| formula | symmetry | system | method | remark | E_vac − E_CBM [eV] |
|---|---|---|---|---|---|
| BaHfCCl(11-20) slab | R3m, rhombohedral | 7.1 Å thick film | DFT (PBE) | - | 1.79 |
| platinum(IV) sulfide | - | sheet, 180°-twisted bilayer with S directly above non-interfacial S | HSE06@PBE | doubtful | 4.47 |